ZrOTe [P4/nmm]
functional: HSE06 with spin-orbit coupling where it matters, averaged at 300 K
HSE06 mean hole effective mass m_h*: 0.43 mₑ